Computed values

DFT (r2SCAN) gives trigonal Cd2PtTe2Br4 in P-3m1, trigonal a vertical energy spacing from the valence band edge to the next band below of 0.00 eV, a minimum interband spacing to the next-higher band over near-edge electron states of 0.35 eV, a minimum splitting between the top two valence bands near the VBM of 0.00 eV and a r2SCAN hole effective mass averaged in the layer plane of 0.73 m₀. DFT (r2SCAN) gives hexagonal ZrRuSn in P-62m, hexagonal a magnetic moment per atom of 0.00 μ_B/atom. r²SCAN+U predicts that monoclinic Mn3V2SbO12 in Cc, monoclinic has a maximum local moment m_max of 3.31 μ_B, a μ0M of 0.74 T and an energy gain of the FM state over the most stable alternative spin configuration of 25 meV per magnetic atom. DFT (LDA) predicts that orthorhombic Sr2PdS3 in Immm, orthorhombic (remark: doubtful: it includes the strain energy of another functional's geometry) has a heat of formation of -1.60 eV/atom. DFT (PBE) predicts that monoclinic AuCu2AsSe3S in Cm, monoclinic has a mean interatomic distance between sulfur and its 4 nearest neighbouring atoms of 2.354 Å and a mean interatomic distance between selenium and its 4 nearest neighbouring atoms of 2.494 Å. PBEsol+DMFT at 600 K gives tetragonal ZnAl4TcSe8 in P-4, tetragonal (double counting: following, kelvin: 600) a proportion of states on the magnetic ions at that gap's poorer edge of 45 %. r²SCAN+rVV10 predicts that Tl2Hg3Se4 in P2/c has a G of 11.1 GPa and a Young's modulus of 30 GPa. DFT (r2SCAN) predicts that Li5BaHg2 in R-3m has a density of 5.26 g/cm^3, an energy relative to the most stable decomposition products of 51 meV/atom, a cohesive energy per atom of 1.60 eV/atom and a DOS at the Fermi level of 0.41 per eV per atom.